GdIrGe (Pnma); r²SCAN; conventional cell volume (12 atoms): 228.5 Å³
ZrTiO4 (Pc); HSE06; unit cell volume (12 atoms): 130.3 Å³
(C2H3N)2(Br2) (C2/m); r2SCAN+rVV10; unit cell volume (28 atoms): 369.3 Å³
Ge2SbInTe5 (P3m1); rVV10; unit cell volume (Z = 1): 279.3 Å³
Al3ZnPt4 (I4/mmm); r²SCAN; unit cell volume: 228.7 Å³; number of atoms in the cell: 16
RbCsF2 (P4/mmm); PBE+D3(BJ); conventional cell volume: 90.47 Å³; number of formula units Z: 1
FeMn2B2 (P4/mbm); r²SCAN; cell volume: 89.30 Å³; number of atoms in the cell: 10; volume per atom: 8.930 Å³
Ba2PdPuO6 (Fm-3m); r²SCAN; unit cell volume (40 atoms): 592.4 Å³; volume per atom: 14.81 Å³
Zn3MgCd2O6 (P1); GGA-PBEsol; conventional cell volume: 157.9 Å³; number of formula units Z: 1
HgCdS2 (P3m1); Stillinger-Weber (force field); conventional cell volume: 99.94 Å³; number of formula units Z: 1
ZnSnTe2 (I4/mcm); RPBE; unit cell volume: 481.1 Å³; number of atoms in the cell: 16
Be2ZnTe3 (Cc); HSEsol; unit-cell volume (Z = 4): 569.8 Å³; volume per atom: 23.74 Å³